Sn3Se2Te (Cmc21); SOGGA (remark: doubtful: it includes the strain energy of another functional's geometry); relative total energy (P-3m1 phase taken as zero): 162.9 meV per atom